DFT results

1. Sc₄RuAl (space group C2/c, No. 15): r²SCAN hyperbolic bandwidth 0.00 eV, average interband dielectric loss factor ε″ over the 800–2500 nm band 38
2. VMo₁₁ (space group Immm, No. 71): r²SCAN hyperbolic bandwidth 0.00 eV, average interband dielectric loss factor ε″ over the 800–2500 nm band 24
3. Sr2Rh3PtSb4 (space group P-4m2): r²SCAN hyperbolic bandwidth 0.00 eV, average interband dielectric loss factor ε″ over the 800–2500 nm band 32
4. Pt₁₂CuSn₃ (space group P4/mmm, No. 123): r²SCAN hyperbolic bandwidth 0.00 eV, average interband dielectric loss factor ε″ over the 800–2500 nm band 37
5. SrIrPdSn2 (space group P4/nmm): r²SCAN hyperbolic bandwidth 0.00 eV, average interband dielectric loss factor ε″ over the 800–2500 nm band 38
6. Ca₂Pd₂Hg (space group Immm, No. 71): r²SCAN hyperbolic bandwidth 0.00 eV, average interband dielectric loss factor ε″ over the 800–2500 nm band 18
7. SrAgSi (space group P6̄m2, No. 187): r²SCAN hyperbolic bandwidth 0.05 eV, average interband dielectric loss factor ε″ over the 800–2500 nm band 11
8. MgCoAl₃ (space group Pnma, No. 62): r²SCAN hyperbolic bandwidth 0.00 eV, average interband dielectric loss factor ε″ over the 800–2500 nm band 47
9. La₂PdCuSi₂ (space group P6̄m2, No. 187): r²SCAN hyperbolic bandwidth 0.00 eV, average interband dielectric loss factor ε″ over the 800–2500 nm band 36
10. Ca₃La₃Pd₄ (space group Amm2, No. 38): r²SCAN hyperbolic bandwidth 0.00 eV, average interband dielectric loss factor ε″ over the 800–2500 nm band 37
11. In₅Sn₄Bi₂ (space group C2/m, No. 12): r²SCAN hyperbolic bandwidth 0.00 eV, average interband dielectric loss factor ε″ over the 800–2500 nm band 96
12. Y2Ni5Zn12 (space group R-3m): r²SCAN hyperbolic bandwidth 0.00 eV, average interband dielectric loss factor ε″ over the 800–2500 nm band 54
13. BaCa₂MgAu₄ (space group R3̄m, No. 166): r²SCAN hyperbolic bandwidth 0.00 eV, average interband dielectric loss factor ε″ over the 800–2500 nm band 36
14. SrNiPdBi₂ (space group P2₁/m, No. 11): r²SCAN hyperbolic bandwidth 0.00 eV, average interband dielectric loss factor ε″ over the 800–2500 nm band 36
15. La₂Ni₃IrGa₄ (space group P4̄m2, No. 115): r²SCAN hyperbolic bandwidth 0.00 eV, average interband dielectric loss factor ε″ over the 800–2500 nm band 43
16. Au₂BiAs (space group R3̄m, No. 166): r²SCAN hyperbolic bandwidth 0.00 eV, average interband dielectric loss factor ε″ over the 800–2500 nm band 65
17. Sr₂Rh₂Cu₃ (space group C2/m, No. 12): r²SCAN hyperbolic bandwidth 0.00 eV, average interband dielectric loss factor ε″ over the 800–2500 nm band 31
18. La2Ag3 (space group I4/mmm): r²SCAN hyperbolic bandwidth 0.00 eV, average interband dielectric loss factor ε″ over the 800–2500 nm band 28
19. Zr5W (space group Cm): r²SCAN hyperbolic bandwidth 0.00 eV, average interband dielectric loss factor ε″ over the 800–2500 nm band 51
20. Ti2PdAu (space group P4/mmm): r²SCAN hyperbolic bandwidth 0.00 eV, average interband dielectric loss factor ε″ over the 800–2500 nm band 39
21. Ca2Ni3Si2 (space group Pmma): r²SCAN hyperbolic bandwidth 0.00 eV, average interband dielectric loss factor ε″ over the 800–2500 nm band 33
22. Sc3AgZn8 (space group R3m): r²SCAN hyperbolic bandwidth 0.00 eV, average interband dielectric loss factor ε″ over the 800–2500 nm band 51
23. YAg₈ (space group I4/mmm, No. 139): r²SCAN hyperbolic bandwidth 0.00 eV, average interband dielectric loss factor ε″ over the 800–2500 nm band 47
24. La₂RhAgBi₄ (space group P4̄m2, No. 115): r²SCAN+rVV10 hyperbolic bandwidth 0.00 eV, average interband dielectric loss factor ε″ over the 800–2500 nm band 36
25. La₆AgIn (space group I4/mmm, No. 139): r²SCAN hyperbolic bandwidth 0.00 eV, average interband dielectric loss factor ε″ over the 800–2500 nm band 56
26. Zr2Pd3Al (space group P63/mmc): r²SCAN hyperbolic bandwidth 0.00 eV, average interband dielectric loss factor ε″ over the 800–2500 nm band 52
27. BaSr₂Al₅ (space group P6₃/mmc, No. 194): r²SCAN hyperbolic bandwidth 0.00 eV, average interband dielectric loss factor ε″ over the 800–2500 nm band 34
28. Ca₄CuAl₃ (space group Pmm2, No. 25): r²SCAN hyperbolic bandwidth 0.00 eV, average interband dielectric loss factor ε″ over the 800–2500 nm band 32
29. YbHfRh₂ (space group P4/mmm, No. 123): r²SCAN hyperbolic bandwidth 0.00 eV, average interband dielectric loss factor ε″ over the 800–2500 nm band 40
30. NiIrZn (space group C2/m): r²SCAN hyperbolic bandwidth 0.00 eV, average interband dielectric loss factor ε″ over the 800–2500 nm band 57
31. Sr₆Pd₂Au (space group P3̄1m, No. 162): r²SCAN hyperbolic bandwidth 0.00 eV, average interband dielectric loss factor ε″ over the 800–2500 nm band 31
32. Mg₂PtCu (space group P4/mmm, No. 123): r²SCAN hyperbolic bandwidth 0.00 eV, average interband dielectric loss factor ε″ over the 800–2500 nm band 34